r2SCAN+U+rVV10 run on trigonal Mn₂TlCs₃Br₈ (P3̄m1, trigonal) finished: mean Bader charge (Cs) = 0.88 e, mean Bader charge (Tl) = 0.66 e, mean Bader charge (Mn) = 1.30 e, mean Bader charge (Br) = -0.73 e
rev-vdW-DF2 run on trigonal GaPSiS (P3m1, trigonal) finished: mean electron effective mass = 0.45 m_e